At the PBEsol level, CZGeS in #40 shows a volume of the conventional unit cell of 591.8 Å³ and a number of formula units Z of 4.

According to rSCAN, hexagonal diamond elemental tin in #194 has a unit-cell volume (4 atoms) of 141.0 Å³.

At the PBEsol level, MnNiSi4 in P4/mmm shows a conventional cell volume of 76.27 Å³ and a number of formula units Z of 1.

According to r2SCAN+rVV10, Ba4SnSb in #107 has a unit cell volume (Z = 2) of 522.6 Å³.

At the HSE06 level, YMoN3 in #15 shows a volume of the conventional unit cell (40 atoms) of 600.0 Å³ and a volume per atom of 15.00 Å³.

At the r2SCAN level, W3Mo3Ge2Si10 in #65 shows a unit-cell volume of 491.4 Å³ and a number of atoms in the cell of 36.

According to r2SCAN, SrCoN in P42/mmc has a cell volume V of 101.3 Å³ and a number of formula units Z of 2.

According to AM05, CdZnV2O7 in #5 has a volume of the conventional unit cell (Z = 2) of 288.7 Å³.